With r2SCAN+rVV10, we obtain for Rb2Na2Sn2Sb2BrCl (space group R3m) (temperature: 300) a κph ∥ c (300 K, BTE, r2SCAN) of 0.57 W/m·K.
Calculations on sodium calcium iodide (NaCaI3) (space group R3c) (temperature: 300) with DFT (r2SCAN) yield a κph ∥ c (300 K, BTE, r2SCAN) of 0.85 W/m·K.
Calculations on lead telluride (PbTe2) (space group Pa-3) (temperature: 300) with DFT (r2SCAN) yield a κph ∥ c (300 K, BTE, r2SCAN) of 0.41 W/m·K.
With DFT (r2SCAN), we obtain for ZnBe7O8 (space group P-4m2) (temperature: 300) a κph ∥ c (300 K, BTE, r2SCAN) of 18.89 W/m·K.
With r2SCAN+rVV10, we obtain for WMoTeSe3 (space group Pmn2_1) (temperature: 300) a κph ∥ c (300 K, BTE, r2SCAN) of 2.33 W/m·K.
With DFT (r2SCAN), we obtain for sulvanite-type Cu3VTe4 (space group P-43m) (temperature: 300) a κph ∥ c (300 K, BTE, r2SCAN) of 6.44 W/m·K.
Calculations on AlGe2Si2As (space group Imm2) (temperature: 300) with DFT (r2SCAN) yield a κph ∥ c (300 K, BTE, r2SCAN) of 70.84 W/m·K and a κL(isotopically pure)/κL(natural) − 1 (r2SCAN, 300 K) of 21.1 %.
With DFT (r2SCAN), we obtain for BeSiP2 (space group Pna2_1) (temperature: 300) a κph ∥ c (300 K, BTE, r2SCAN) of 98.99 W/m·K.
With r2SCAN+rVV10, we obtain for GeSiTe3 (space group R-3) (temperature: 300) a κph ∥ c (300 K, BTE, r2SCAN) of 0.44 W/m·K.
With r2SCAN+rVV10, we obtain for barium indium telluride (BaIn2Te4) (space group Cccm) (temperature: 300) a κph ∥ c (300 K, BTE, r2SCAN) of 1.15 W/m·K.
Calculations on beryllium tungsten nitride (BeWN2) (space group P6_3mc) (temperature: 300) with DFT (r2SCAN) yield a κph ∥ c (300 K, BTE, r2SCAN) of 35.01 W/m·K and a κL(isotopically pure)/κL(natural) − 1 (r2SCAN, 300 K) of 2.5 %.